First-principles data

We ran r²SCAN+rVV10 on amorphous La0.43Al0.22Hf0.18Zr0.17O0.735N0.626 (remark: a learned potential made the glass) and found that its vibrational contribution to the entropy at 300 K is 2.62 k_B per atom and its zero-point energy is 64.3 meV/atom.